First-principles data

formula & space group & system & observed & theory & remark & result \\
\hline
Rb2NaCaF6 & Fm-3m & at 9 GPa & - & PBEsol & doubtful: a missing or small moment may come from starting with too little spin, or none & density of states within about 0.2 eV of the Fermi level 1.770 states/eV per atom \\
intermetallic InGa$_3$Sn$_3$ & P6$_3$/m, No. 176 & 119Sn Mössbauer effect & - & r2SCAN & - & isomer shift against CaSnO3 or SnO2 (Sn) 2.87 mm/s; quadrupole splitting (Sn) -0.26 mm/s; field gradient Vzz (Sn) 2.78 ×10²¹ V/m²; field gradient's asymmetry (Sn) 0.97 \\
ordered Mg$_{0.5}$Hg$_{0.5}$S & I4$_1$/amd, No. 141 & - & - & MS2 & doubtful: it includes the strain energy of another functional's geometry & formation energy -0.76 eV per atom \\
Ca2Pd5Au4 & Fmmm & - & - & r2SCAN & - & unscreened plasma energy of free electrons 4.06 eV; least unscreened plasma energy over polarisations 3.15 eV; lowest plasmon 7.48 eV; plasmonic quality −ε1/ε2 at 633 nm 0.22; sunlight absorbed by an opaque piece 42 %; daylight through a 10 nm film 30 % \\
NaRh(CO$_3$)$_2$ & R$\bar{3}$, No. 148 & - & - & r2SCAN & - & formation energy -1.47 eV per atom \\
Li$_2$W$_2$O$_7$ (lithium ditungstate) & P$\bar{1}$, No. 2 & Fe replacing Li, Wyckoff position 2i (0.14, 0.5, 0.77), at the chemical potential limit that most favours the defect & - & r2SCAN with HSE06 band edges & further charges may be stable & formation energy with Fermi level in mid gap -0.40 eV \\
InTaF3 & P21/c & - & - & r2SCAN & - & volume 18.1 Å³ per atom \\
hafnon (hafnium(IV) silicate) & - & Si vacancy & - & HSE06 & v_Si(-4) may not be converged; v_Si can rearrange into a lower defect & transition level above valence band (-1/-4) 3.04 eV; transition level below conduction band (-1/-4) 4.20 eV \\
Cu6Sn5 & C2/c & (112) surface & - & r2SCAN & - & work function 4.42 eV \\
ScNi/6H-SiC(000$\bar{1}$) stack & - & - & - & r2SCAN & - & interface energy 1.10 J/m² \\
rutile titanium(IV) oxide & P4$_2$/mnm, No. 136 & diffusion of Ti-site Sr via Ti vacancies, q = -6 & - & r2SCAN & The guest and the vacancy have formal charges of one sign, so they may repel, and be kept together only by the definition & migration barrier (in all three dimensions) 2.03 eV \\
Cd(C$_2$H$_6$OS)$_2$(SCN)$_2$ & P$\bar{1}$, No. 2 & - & - & r2SCAN+rVV10 & - & formation energy -0.22 eV per atom \\
Li$_2$CoP$_4$O$_{12}$ & C2/c, No. 15 & - & - & r2SCAN+U & - & energy above hull 27 meV/atom; density 2.68 g/cm³ \\
Ni2In-type calcium difluoride & P6$_3$/mmc, No. 194 & - & CaF2 (Fm-3m): formation enthalpy -1219.6 kJ/mol & r2SCAN & - & formation energy -4.05 eV per atom \\
In$_3$GaP$_3$Bi & Cm, No. 8 & - & - & PBEsol & - & volume 26.6 Å³ per atom \\
intermetallic Pd$_5$Pt$_4$Zn$_4$ & I4/m, No. 87 & - & - & r2SCAN & - & bulk modulus 189 GPa \\
GdVO$_4$ (gadolinium orthovanadate) & I4$_1$/a, No. 88 & (001) surface plane, 11.3-Å-thick slab & - & HSE06 & - & computed band gap 4.32 eV \\
P4/mmm FePt(001) on P-43m Cu3TaSe4(110) & - & - & - & r2SCAN+rVV10 & this method failed a lab check: work of separation & work of separation 1.95 J/m² \\
LaRh2Sb & Pnma & - & - & r2SCAN & - & field gradient Vzz (La) 5.85 ×10²¹ V/m²; field gradient's asymmetry (La) 0.62; quadrupole coupling size (La) 29.2 MHz; highest NQR line (La) 5.99 MHz; field gradient Vzz (Rh) 5.67 ×10²¹ V/m²; field gradient's asymmetry (Rh) 0.61 \\
C6H4AgN3O3 & P-1 & - & - & r2SCAN+rVV10 & - & electron mass (at 18° from the normal to the bc plane) 2.1 m_e; electron mass (at 20° from b) 3.3 m_e; electron mass (at 8° from the normal to the ab plane) 9.3 m_e \\
a-Al-Sn-In-O (cation ratio Al:Sn:In = 40:40:20) & - & - & - & r2SCAN+rVV10 & a learned potential made the glass; this method failed its lab check; its conductivities tend to be low & Allen-Feldman thermal conductivity (100 K) 0.409 W/(m K); Allen-Feldman thermal conductivity (150 K) 0.576 W/(m K); Allen-Feldman thermal conductivity (200 K) 0.699 W/(m K); Allen-Feldman thermal conductivity (250 K) 0.788 W/(m K); Allen-Feldman thermal conductivity (400 K) 0.933 W/(m K); Allen-Feldman thermal conductivity (500 K) 0.978 W/(m K) \\
intermetallic Hf$_3$Ni$_7$(001) surface & P$\bar{1}$, No. 2 & spin-unpolarized & - & r2SCAN & - & surface energy 2.28 J/m² \\
TlLaSiSe4 & P21/m & - & - & r2SCAN+rVV10 & - & nearest neighbours (Si–Se) 2.24 Å; nearest neighbours (La–Se) 3.01 Å; nearest neighbours (Tl–Se) 3.34 Å \\
intermetallic La$_3$NiPt$_2$Sn$_3$ & P$\bar{6}$2m, No. 189 & - & - & r2SCAN & - & elastic constant (C11) 144 GPa; elastic constant (C12) 56.1 GPa; elastic constant (C13) 74.8 GPa; elastic constant (C33) 155 GPa; elastic constant (C44) 49.5 GPa \\